First-principles data

* LuSF [P4/nmm]: r2SCAN+SOC unit-cell volume 91.76 Å³, number of atoms in the cell 6
* Sn2Cu [I4/mcm]: r²SCAN cell volume V 250.0 Å³, number of atoms in the cell 12